Calculated properties

| Formula | Space group | Theory | Result |
|---|---|---|---|
| Cu2PbBaF8 | No. 97 | r2SCAN+U | largest sphere-integrated spin magnetic moment 0.78 μB; stabilization energy of the best altermagnetic state over the best competing magnetic state -0.3 meV per magnetic atom |
| AuPd5Mn4 | No. 12 | DFT (r2SCAN) | largest sphere-integrated spin magnetic moment 4.18 μB |
| Hf2Co2Sn | Cmmm | DFT (r2SCAN) | largest sphere-integrated spin magnetic moment 0.96 μB |
| CdCu2Tl3F9 | No. 5 | r2SCAN+U | largest sphere-integrated spin magnetic moment 0.80 μB; stabilization energy of the best altermagnetic state over the best competing magnetic state -4.3 meV per magnetic atom |
| CoNaHP2O7 | No. 1 | r2SCAN+U | largest sphere-integrated spin magnetic moment 2.64 μB |
| U3ThLi4Se8 | No. 166 | DFT (r2SCAN) | largest sphere-integrated spin magnetic moment 2.64 μB |
| Al6Ru5Fe | No. 71 | DFT (r2SCAN) | largest sphere-integrated spin magnetic moment 2.95 μB |
| Mn2YPN | No. 63 | DFT (r2SCAN) | largest sphere-integrated spin magnetic moment 2.74 μB; stabilization energy of the best altermagnetic state over the best competing magnetic state -97 meV per magnetic atom |
| FeBiSe | No. 61 | DFT (r2SCAN) | largest sphere-integrated spin magnetic moment 2.94 μB; splitting between spin-up and spin-down bands averaged over the top 1 eV of filled states 0.029 eV; avg. spin splitting (CBM to CBM + 1 eV) 0.030 eV; stabilization energy of the best altermagnetic state over the best competing magnetic state 19 meV per magnetic atom |
| Y2IrO6 | P21/c | DFT (r2SCAN) | largest sphere-integrated spin magnetic moment 1.13 μB; splitting between spin-up and spin-down bands averaged over the top 1 eV of filled states 0.020 eV; avg. spin splitting (CBM to CBM + 1 eV) 0.011 eV; stabilization energy of the best altermagnetic state over the best competing magnetic state 3.5 meV per magnetic atom |
| IrUGe2 | No. 71 | DFT (r2SCAN) | largest sphere-integrated spin magnetic moment 2.44 μB |
| Ni3Mo2O11Te | No. 12 | r2SCAN+U | largest sphere-integrated spin magnetic moment 1.70 μB; stabilization energy of the best altermagnetic state over the best competing magnetic state -2.3 meV per magnetic atom |
| Mn2Pd9Au | P4/mmm | DFT (r2SCAN) | largest sphere-integrated spin magnetic moment 4.18 μB |
| Ga2Co3V3 | No. 160 | DFT (r2SCAN) | largest sphere-integrated spin magnetic moment 1.55 μB |
| Ga3Fe4Ti2 | No. 164 | DFT (r2SCAN) | largest sphere-integrated spin magnetic moment 2.09 μB |
| Zr2CoCu | Amm2 | DFT (r2SCAN) | largest sphere-integrated spin magnetic moment 1.12 μB |
| YFeGe2 | P21/m | DFT (r2SCAN) | largest sphere-integrated spin magnetic moment 1.77 μB |
| Rh4VGe2 | No. 166 | DFT (r2SCAN) | largest sphere-integrated spin magnetic moment 1.13 μB |
| RaCoCm2S5 | I4/mcm | DFT (r2SCAN) | largest sphere-integrated spin magnetic moment 6.71 μB; stabilization energy of the best altermagnetic state over the best competing magnetic state -7.6 meV per magnetic atom |
| WAgO4 | No. 13 | DFT (r2SCAN) | largest sphere-integrated spin magnetic moment 0.41 μB |
| YMg6Ti | P4/mmm | DFT (r2SCAN) | largest sphere-integrated spin magnetic moment 1.84 μB |
| FeMnTa2 | No. 225 | DFT (r2SCAN) | largest sphere-integrated spin magnetic moment 1.54 μB |
| FrCu2F6 | I41/amd | DFT (r2SCAN) | largest sphere-integrated spin magnetic moment 0.98 μB; splitting between spin-up and spin-down bands averaged over the top 1 eV of filled states 0.203 eV; avg. spin splitting (CBM to CBM + 1 eV) 0.065 eV; max. current spin polarization P_max 96 %; stabilization energy of the best altermagnetic state over the best competing magnetic state 21 meV per magnetic atom |
| CsOsWO6 | Imma | DFT (r2SCAN) | largest sphere-integrated spin magnetic moment 1.13 μB; splitting between spin-up and spin-down bands averaged over the top 1 eV of filled states 0.034 eV; avg. spin splitting (CBM to CBM + 1 eV) 0.090 eV; stabilization energy of the best altermagnetic state over the best competing magnetic state 3.5 meV per magnetic atom |
| Cr4O2SeS | Pm | DFT (r2SCAN) | largest sphere-integrated spin magnetic moment 3.06 μB |
| V2Hf | No. 194 | DFT (r2SCAN) | largest sphere-integrated spin magnetic moment 1.57 μB; stabilization energy of the best altermagnetic state over the best competing magnetic state -15 meV per magnetic atom |
| LiCmW2O8 | No. 2 | DFT (r2SCAN) | largest sphere-integrated spin magnetic moment 6.46 μB |
| NpHgCl3 | No. 2 | r2SCAN+rVV10 | largest sphere-integrated spin magnetic moment 3.65 μB |
| VSiO3 | C2/c | r2SCAN+U | largest sphere-integrated spin magnetic moment 2.25 μB |
| Ba4Y2Cu6O13 | Fmmm | r2SCAN+U | largest sphere-integrated spin magnetic moment 0.59 μB; stabilization energy of the best altermagnetic state over the best competing magnetic state -3.7 meV per magnetic atom |
| Fe4CdLa3O12 | No. 6 | r2SCAN+U | largest sphere-integrated spin magnetic moment 3.80 μB; stabilization energy of the best altermagnetic state over the best competing magnetic state -28 meV per magnetic atom |
| Ru5Mn24 | No. 5 | DFT (r2SCAN) | largest sphere-integrated spin magnetic moment 3.59 μB; splitting between spin-up and spin-down bands averaged over the top 1 eV of filled states 0.027 eV; avg. spin splitting (CBM to CBM + 1 eV) 0.025 eV; max. current spin polarization P_max 14 %; stabilization energy of the best altermagnetic state over the best competing magnetic state 6.0 meV per magnetic atom |